Calculations on amorphous Hf-Ta-O (cation ratio Hf:Ta = 52:48) with r2SCAN+rVV10 (remark: a learned potential made the glass) yield a density of 8.724 g/cm³, a Young's modulus of 131.745 GPa, a mean coordination of the cations of 6.179, a mean bond length of 2.053 Å and a formation energy of -3.373 eV/atom.
Calculations on Li4SmEr3Se8 (R-3m, no. 166) with r2SCAN shifted to the HSE06 gap (remark: 4f levels left out) yield a calculated onset above band gap of 1.10 eV, an onset of direct absorption at 10 per μm of 3.52 eV, a direct absorption at 589 nm of 0.00 per μm and an efficiency of an ideal solar cell 0.5 μm thick by direct absorption of 2.4 %.
With hybrid DFT (HSE06), we obtain for KRhSe2 (R3m, no. 160) a calculated smallest direct gap of 1.997 eV.
With DFT (r2SCAN), we obtain for Hf6GeAs3P2 (C2/m, no. 12) a resistivity times mean free path along worst axis of 32.7 ×10⁻¹⁶ Ω m².